Simulation summary

formula; symmetry; theory; result
CaMgSbH; P-6m2; HSE; unit-cell volume (4 atoms) 82.95 Å³
monoclinic Cs12O3Te2; P21/m, monoclinic; r2SCAN+rVV10; "unit cell volume (Z = 2) 1629 Å³; volume per atom 47.92 Å³"
HfZrTi2N4; Pmm2; SevenNet-l3i5 (machine-learned potential); "unit-cell volume 85.87 Å³; number of formula units Z 1; volume per atom 10.73 Å³"
B2 SiRu; -; MS2; "conventional cell volume 24.71 Å³; number of formula units Z 1"
tetragonal DyAgAu4 intermetallic; I-4m2, tetragonal; r²SCAN; volume of the conventional unit cell (Z = 2) 237.4 Å³
orthorhombic lutetium cobalt phosphide (LuCo5P3); Pnma, orthorhombic; r²SCAN; "volume of the conventional unit cell 424.1 Å³; number of formula units Z 4"
BSF; P21/m; rev-vdW-DF2; "volume of the unit cell 88.73 Å³; number of formula units Z 2; volume per atom 14.79 Å³"
Pb2CdSnS4; P4mm; GGA-PBEsol; "unit-cell volume 191.0 Å³; number of formula units Z 1"